Simulation summary

* Sc₂Ti₄O₁₁ (C2/c): DFT (r2SCAN) unit-cell volume 726.2 Å³, number of formula units Z 4
* Ag₃O (P3̄1m): DFT (r2SCAN) unit-cell volume (Z = 2) 122.2 Å³, volume per atom 15.28 Å³
* CaFeMoSb₂(PO₄)₆ (R3): r²SCAN+U volume of the unit cell (hexagonal axes) 1360 Å³, number of formula units Z 3
* Mg₂Zn₃Se₃TeS (Cm): MACE-MPA-0+D3(BJ) (machine-learned potential) conventional cell volume 487.2 Å³, number of atoms in the cell 20
* GdRu2 (P63/mmc): rev-vdW-DF2 volume of the conventional unit cell (12 atoms) 212.8 Å³
* ZrNbSi (Pnma): DFT (r2SCAN) cell volume (12 atoms) 216.7 Å³, volume per atom 18.06 Å³
* Sr₂₆CaO₂₇ (Fm3̄m): r²SCAN0 volume of the unit cell 3635 Å³, number of formula units Z 4
* Ba2ZrTiN4 (P4mm): DFT (r2SCAN) cell volume 136.9 Å³, number of formula units Z 1
* α-zinc borate phosphate: DFT-PBEsol unit cell volume 526.6 Å³, number of atoms in the cell 48
* Mo₄C₃ (R3m): PET-OMat-S (machine-learned potential) unit cell volume (hexagonal axes, 21 atoms) 236.7 Å³
* Sr₂ZrTiO₆ (P4/mmm): SevenNet-l3i5 (machine-learned potential) unit cell volume (10 atoms) 136.0 Å³
* monoclinic AlNbO4 (C2/m): MS0 volume of the unit cell (24 atoms) 281.8 Å³, volume per atom 11.74 Å³